DFT-r2SCAN run on Ag2Ga2TeS3 in #5 finished: highest infrared-active longitudinal optical mode frequency = 371 cm^-1
r²SCAN+U and HSE06 run on TaNbV2O6 in R3 finished: highest infrared-active longitudinal optical mode frequency = 677 cm^-1
r²SCAN and HSE06 run on SrSnIrO6 in #163 finished: highest infrared-active longitudinal optical mode frequency = 688 cm^-1
DFT-r2SCAN run on PbTi2O6 in #12 finished: highest infrared-active longitudinal optical mode frequency = 809 cm^-1
DFT-r2SCAN run on NaSO2 in #13 finished: highest infrared-active longitudinal optical mode frequency = 1134 cm^-1
DFT-r2SCAN run on La2(CN2)NCl in Cmmm finished: highest infrared-active longitudinal optical mode frequency = 2164 cm^-1
DFT-r2SCAN run on Ca2AgGaF8 in #65 finished: highest infrared-active longitudinal optical mode frequency = 573 cm^-1
DFT-r2SCAN run on CuAu-ordered copper indium disulfide finished: highest infrared-active longitudinal optical mode frequency = 329 cm^-1
r²SCAN and r²SCAN+rVV10 run on Cs2AgNbS4 in #70 finished: highest infrared-active longitudinal optical mode frequency = 440 cm^-1
r²SCAN and r²SCAN+rVV10 run on SrSb2F12 in #2 finished: highest infrared-active longitudinal optical mode frequency = 725 cm^-1
r²SCAN and r²SCAN+rVV10 run on Pb2Te3 in C2/c finished: highest infrared-active longitudinal optical mode frequency = 114 cm^-1
r²SCAN and r²SCAN+rVV10 run on tetragonal barium tin tetrafluoride finished: highest infrared-active longitudinal optical mode frequency = 460 cm^-1
DFT-r2SCAN run on YInF6 in Fm-3m (remark: has imaginary modes) finished: highest infrared-active longitudinal optical mode frequency = 599 cm^-1
r²SCAN and r²SCAN+rVV10 run on Cd4Te3Se in #25 finished: highest infrared-active longitudinal optical mode frequency = 188 cm^-1
r²SCAN and HSE06 run on CuMgP2O7 in #2 finished: highest infrared-active longitudinal optical mode frequency = 1266 cm^-1
DFT-r2SCAN run on LaEr3S6 in P21/m finished: highest infrared-active longitudinal optical mode frequency = 348 cm^-1